First-principles data

Formula; Functional; Remark; Work of separation [J m⁻²]
Au(100) on top of Ba3P14(010); r2SCAN+rVV10; this method failed a lab check: work of separation; 1.12